Computed values

## HfSi3C4 [No. 156], at 15 GPa
HSE06@PBE results
calculated smallest direct gap: 2.084 eV